First-principles data

Task: estimate the r2SCAN+SOC result for Bi₂Se₃ in P2₁/m, No. 11 (remark: The undoped crystal's own electrons and holes change the coefficient by 10 μV/K or more up to 10¹⁹ per cm³ at 600 K and up to 10²⁰ at 900 K, and the second set's often at heavier doping and lower temperature too. Those values, of which some even have their sign reversed, hang on the gap, and on giving electrons and holes the same relaxation time. r2SCAN usually makes a gap too narrow. HSE06 gives these bands a gap of 0.62 eV).
Answer: thermopower S (undoped, best-conducting direction, 300 K) -466 uV/K, thermopower S (undoped, best-conducting direction, 600 K) -283 uV/K, thermopower S (undoped, best-conducting direction, 900 K) -207 uV/K, 300 K undoped thermopower along the axis of second-highest σ -415 uV/K and 600 K undoped thermopower along the axis of second-highest σ -104 uV/K

Q: What does r2SCAN+SOC give for V₂O₅ in Cc, No. 9?
A: The undoped Seebeck coefficient at 900 K is -358 uV/K.

Q: What does HSE06+SOC give for Ir₃HfB₄ in P6₃/m, No. 176?
A: The Seebeck coefficient along a at zero doping and T = 300 K is -1 uV/K, the Seebeck coefficient along a at zero doping and T = 600 K is -5 uV/K, the Seebeck coefficient along a at zero doping and T = 900 K is -11 uV/K, the c-axis Seebeck coefficient α_c (undoped, T = 300 K) is 16 uV/K, the c-axis Seebeck coefficient α_c (undoped, T = 600 K) is 14 uV/K and the c-axis Seebeck coefficient α_c (undoped, T = 900 K) is 10 uV/K.

Task: estimate the HSE06+SOC result for Ca₄SbAsO in I4mm, No. 107.
Answer: undoped Seebeck coefficient at 900 K -246 uV/K

Q: What does r2SCAN+SOC give for ScTlS₂ in P6₃/mmc, No. 194 (remark: The undoped crystal's own electrons and holes change the coefficient by 10 μV/K or more up to 10¹⁸ per cm³ at 900 K, and the second set's often at heavier doping and lower temperature too. Those values hang on the gap, and on giving electrons and holes the same relaxation time. r2SCAN usually makes a gap too narrow. HSE06 gives these bands a gap of 1.27 eV)?
A: The undoped Seebeck coefficient at 600 K is 488 uV/K and the undoped Seebeck coefficient at 900 K is 321 uV/K.

Q: What does r2SCAN+SOC give for Sr2CaP4 in Fdd2 (remark: The undoped crystal's own electrons and holes change the coefficient by 10 μV/K or more up to 10¹⁸ per cm³ at 900 K, and the second set's often at heavier doping and lower temperature too. Those values hang on the gap, and on giving electrons and holes the same relaxation time. r2SCAN usually makes a gap too narrow. HSE06 gives these bands a gap of 1.50 eV)?
A: The Seebeck coefficient along a at zero doping and T = 600 K is 212 uV/K, the Seebeck coefficient along a at zero doping and T = 900 K is 174 uV/K, the thermopower S (undoped, b direction, 600 K) is -690 uV/K, the thermopower S (undoped, b direction, 900 K) is -512 uV/K, the c-axis Seebeck coefficient α_c (undoped, T = 600 K) is -537 uV/K and the c-axis Seebeck coefficient α_c (undoped, T = 900 K) is -385 uV/K.

Task: estimate the HSE06+SOC result for Sn₂Al₂Sr₃ in Immm, No. 71.
Answer: undoped Seebeck coefficient at 300 K -2 uV/K, undoped Seebeck coefficient at 600 K -4 uV/K and undoped Seebeck coefficient at 900 K -7 uV/K

Task: estimate the r2SCAN+SOC result for MgCuYTe₃ in P2₁/m, No. 11 (remark: The undoped crystal's own electrons and holes change the coefficient by 10 μV/K or more up to 10¹⁸ per cm³ at 600 K and up to 10¹⁹ at 900 K, and the second set's often at heavier doping and lower temperature too. Those values hang on the gap, and on giving electrons and holes the same relaxation time. r2SCAN usually makes a gap too narrow. HSE06 gives these bands a gap of 0.88 eV).
Answer: undoped Seebeck coefficient along the third-best conducting direction at 300 K 256 uV/K and undoped Seebeck coefficient along the third-best conducting direction at 600 K 45 uV/K

Task: estimate the HSE06+SOC result for GaZnAgSe₃ in Cm, No. 8.
Answer: undoped Seebeck coefficient at 900 K -405 uV/K

Task: estimate the r2SCAN+SOC result for Bi₂CaTe₄ in R-3m, No. 166 (remark: The undoped crystal's own electrons and holes change the coefficient by 10 μV/K or more up to 10¹⁸ per cm³ at 300 K, up to 10¹⁹ at 600 K and up to 10²⁰ at 900 K, and the second set's often at heavier doping and lower temperature too. Those values, of which some even have their sign reversed, hang on the gap, and on giving electrons and holes the same relaxation time. r2SCAN usually makes a gap too narrow. HSE06 gives these bands a gap of 0.16 eV).
Answer: Seebeck coefficient along a at zero doping and T = 300 K -91 uV/K, Seebeck coefficient along a at zero doping and T = 600 K -65 uV/K, Seebeck coefficient along a at zero doping and T = 900 K -56 uV/K and c-axis Seebeck coefficient α_c (undoped, T = 300 K) -124 uV/K

Q: What does r2SCAN+SOC give for Ti₂HfMg₃N₆ in C2/m, No. 12 (remark: The undoped crystal's own electrons and holes change the coefficient by 10 μV/K or more up to 10¹⁹ per cm³ at 900 K, and the second set's often at heavier doping and lower temperature too. Those values hang on the gap, and on giving electrons and holes the same relaxation time. r2SCAN usually makes a gap too narrow. HSE06 gives these bands a gap of 1.49 eV)?
A: The undoped Seebeck coefficient at 600 K is -139 uV/K and the undoped Seebeck coefficient at 900 K is -108 uV/K.

Q: What does HSE06+SOC give for ordered Cd₀.₅Zn₀.₅SiAs₂ in I-4, No. 82?
A: The Seebeck coefficient along a at zero doping and T = 900 K is -460 uV/K and the c-axis Seebeck coefficient α_c (undoped, T = 900 K) is -290 uV/K.

Q: What does r2SCAN+SOC give for SrSnSeS in Pmm2 (remark: The undoped crystal's own electrons and holes change the coefficient by 10 μV/K or more up to 10¹⁸ per cm³ at 600 K and up to 10¹⁹ at 900 K, and the second set's often at heavier doping and lower temperature too. Those values hang on the gap, and on giving electrons and holes the same relaxation time. r2SCAN usually makes a gap too narrow. HSE06 gives these bands a gap of 0.47 eV)?
A: The Seebeck coefficient along a at zero doping and T = 300 K is -63 uV/K, the Seebeck coefficient along a at zero doping and T = 600 K is -75 uV/K, the Seebeck coefficient along a at zero doping and T = 900 K is -91 uV/K, the thermopower S (undoped, b direction, 300 K) is 497 uV/K, the thermopower S (undoped, b direction, 600 K) is 364 uV/K and the thermopower S (undoped, b direction, 900 K) is 325 uV/K.

Q: What does HSE06+SOC give for SbTe in P-3m1, No. 164?
A: The undoped Seebeck coefficient at 300 K is 81 uV/K and the undoped Seebeck coefficient at 600 K is 60 uV/K.

Task: estimate the r2SCAN+SOC result for GeAsTe₃ in P-31m, No. 162 (remark: The undoped crystal's own electrons and holes change the coefficient by 10 μV/K or more up to 10¹⁹ per cm³ at 600 K and up to 10²⁰ at 900 K, and the second set's often at heavier doping and lower temperature too. Those values, of which some even have their sign reversed, hang on the gap, and on giving electrons and holes the same relaxation time. r2SCAN usually makes a gap too narrow. HSE06 gives these bands a gap of 0.53 eV).
Answer: Seebeck coefficient along a at zero doping and T = 300 K -379 uV/K, Seebeck coefficient along a at zero doping and T = 600 K -178 uV/K, Seebeck coefficient along a at zero doping and T = 900 K -106 uV/K, c-axis Seebeck coefficient α_c (undoped, T = 600 K) -67 uV/K and c-axis Seebeck coefficient α_c (undoped, T = 900 K) -45 uV/K

Task: estimate the r2SCAN+SOC result for CuCsO in Cmcm, No. 63 (remark: The undoped crystal's own electrons and holes change the coefficient by 10 μV/K or more up to 10¹⁸ per cm³ at 900 K, and the second set's often at heavier doping and lower temperature too. Those values hang on the gap, and on giving electrons and holes the same relaxation time. r2SCAN usually makes a gap too narrow. HSE06 gives these bands a gap of 2.20 eV).
Answer: Seebeck coefficient along a at zero doping and T = 600 K -842 uV/K, Seebeck coefficient along a at zero doping and T = 900 K -693 uV/K, thermopower S (undoped, b direction, 600 K) -1067 uV/K, thermopower S (undoped, b direction, 900 K) -799 uV/K, c-axis Seebeck coefficient α_c (undoped, T = 600 K) 158 uV/K and c-axis Seebeck coefficient α_c (undoped, T = 900 K) 125 uV/K

Q: What does HSE06+SOC give for Bi₂Te₃ in C2/m, No. 12?
A: The thermopower S (undoped, best-conducting direction, 300 K) is -87 uV/K, the thermopower S (undoped, best-conducting direction, 600 K) is -111 uV/K, the thermopower S (undoped, best-conducting direction, 900 K) is -104 uV/K, the 300 K undoped thermopower along the axis of second-highest σ is -111 uV/K, the 600 K undoped thermopower along the axis of second-highest σ is -32 uV/K and the 900 K undoped thermopower along the axis of second-highest σ is 10 uV/K.

Q: What does HSE06+SOC give for ordered Ba₀.₅Sr₀.₅As₃ in Cm, No. 8?
A: The thermopower S (undoped, best-conducting direction, 300 K) is 95 uV/K, the thermopower S (undoped, best-conducting direction, 600 K) is 59 uV/K, the thermopower S (undoped, best-conducting direction, 900 K) is 38 uV/K, the 300 K undoped thermopower along the axis of second-highest σ is -36 uV/K, the 600 K undoped thermopower along the axis of second-highest σ is -21 uV/K and the 900 K undoped thermopower along the axis of second-highest σ is -12 uV/K.

Task: estimate the HSE06+SOC result for K2PdP2 in Cmcm.
Answer: undoped Seebeck coefficient at 900 K 325 uV/K

Q: What does r2SCAN+SOC give for Au₂BaSe₂ in I4₁/amd, No. 141?
A: The undoped Seebeck coefficient at 900 K is -381 uV/K.

Q: What does r2SCAN+SOC give for SnI₂ in C2/m, No. 12?
A: The undoped Seebeck coefficient at 900 K is -310 uV/K.

Task: estimate the r2SCAN+SOC result for B2 AlRh in Pm-3m, No. 221 (remark: The undoped crystal's own electrons and holes change the coefficient by 10 μV/K or more up to 10²¹ per cm³ at 300 K, up to 10²¹ at 600 K and up to 10²¹ at 900 K, and the second set's often at heavier doping and lower temperature too. Those values, of which some even have their sign reversed, hang on the overlap, and on giving electrons and holes the same relaxation time. HSE06 gives these bands no gap).
Answer: undoped Seebeck coefficient at 300 K -3 uV/K, undoped Seebeck coefficient at 600 K -8 uV/K and undoped Seebeck coefficient at 900 K -13 uV/K

Q: What does r2SCAN+SOC give for D024 Pt₃Ti in P6₃/mmc, No. 194 (remark: The undoped crystal's own electrons and holes change the coefficient by 10 μV/K or more up to 10²¹ per cm³ at 300 K, up to 10²¹ at 600 K and up to 10²¹ at 900 K, and the second set's often at heavier doping and lower temperature too. Those values, of which some even have their sign reversed, hang on the overlap, and on giving electrons and holes the same relaxation time. HSE06 gives these bands no gap)?
A: The undoped Seebeck coefficient at 300 K is -8 uV/K, the undoped Seebeck coefficient at 600 K is 23 uV/K and the undoped Seebeck coefficient at 900 K is 42 uV/K.

Q: What does r2SCAN+SOC give for CaRhIn4 in Pmma (remark: The undoped crystal's own electrons and holes change the coefficient by 10 μV/K or more up to 10²¹ per cm³ at 300 K, up to 10²¹ at 600 K and up to 10²¹ at 900 K, and the second set's often at heavier doping and lower temperature too. Those values, of which some even have their sign reversed, hang on the overlap, and on giving electrons and holes the same relaxation time. HSE06 gives these bands no gap)?
A: The c-axis Seebeck coefficient α_c (undoped, T = 300 K) is 0 uV/K, the c-axis Seebeck coefficient α_c (undoped, T = 600 K) is 0 uV/K and the c-axis Seebeck coefficient α_c (undoped, T = 900 K) is 0 uV/K.